| Compound | Space group | Case | Method | WF [eV] |
|---|---|---|---|---|
| W6Ni7 | R-3m | (10-11) surface, 12.1 Å film | DFT-HSE06 | 4.6 |